DFT results

IrRuMo₄WTa [Pmm2]
functional: DFT (PBEsol)
volume of the unit cell: 122.8 Å³
number of formula units Z: 1